{"compound": "cristobalite-type germanium oxide", "space_group": "No. 92", "system": "substitutional N on the O site (N(O))", "method": "HSE06 hybrid DFT", "transition level above valence band (+1/0) [eV]": 1.23, "transition level below conduction band (+1/0) [eV]": 4.22, "transition level above valence band (0/-1) [eV]": 3.50, "transition level below conduction band (0/-1) [eV]": 1.95}
{"compound": "MgSnO3", "space_group": "R3c", "system": "N on O's site", "method": "r2SCAN with HSE06 band edges", "transition level above valence band (+3/+2) [eV]": 0.93, "transition level below conduction band (+3/+2) [eV]": 3.22, "transition level above valence band (0/-1) [eV]": 2.83, "transition level below conduction band (0/-1) [eV]": 1.31}
{"compound": "CaP", "space_group": "P-62m", "system": "O on P's site, site 4h at 1/3 2/3 0.2", "method": "r2SCAN with HSE06 band edges", "transition level above valence band (0/-1) [eV]": 0.05, "transition level below conduction band (0/-1) [eV]": 0.95}
{"compound": "Ag2TiF6", "space_group": "P42/mnm", "system": "Al on Ti's site", "method": "DD-RSH-CAM", "remark": "further charges may be stable", "transition level above valence band (0/-1) [eV]": 2.67, "transition level below conduction band (0/-1) [eV]": 4.86}
{"compound": "zinc oxysulphate (Zn3O(SO4)2)", "space_group": "No. 11", "system": "substitutional C on the O site (C(O)), site 2e at 0.63 0.25 0.26", "method": "DD-RSH-CAM", "transition level above valence band (+2/+1) [eV]": 3.49, "transition level below conduction band (+2/+1) [eV]": 4.86, "transition level above valence band (+1/0) [eV]": 4.10, "transition level below conduction band (+1/0) [eV]": 4.25, "transition level above valence band (0/-1) [eV]": 5.26, "transition level below conduction band (0/-1) [eV]": 3.09}
{"compound": "β-gallia", "system": "substitutional N on the O site neighboring substitutional Zr on the Ga site (N(O)–Zr(Ga))", "method": "r2SCAN meta-GGA", "remark": "N_O–Zr_Ga(+5) may not be converged; the host may rearrange around N_O–Zr_Ga(+5)", "transition level above valence band (+5/+2) [eV]": -0.48}
{"compound": "beta-trisilicon tetranitride", "system": "substitutional B on the Si site neighboring substitutional O on the N site (B(Si)–O(N))", "method": "HSE06 hybrid DFT", "transition level above valence band (0/-2) [eV]": 5.09, "transition level below conduction band (0/-2) [eV]": 0.69}
{"compound": "Sr6ScAl(BO3)6", "space_group": "No. 148", "system": "O vacancy (V(O)), site 18f at 0.01 0.26 0.19", "method": "HSE06 hybrid DFT", "transition level above valence band (+2/0) [eV]": 3.90, "transition level below conduction band (+2/0) [eV]": 2.99, "transition level above valence band (0/-1) [eV]": 6.11, "transition level below conduction band (0/-1) [eV]": 0.78, "transition level above valence band (-1/-2) [eV]": 6.49, "transition level below conduction band (-1/-2) [eV]": 0.40}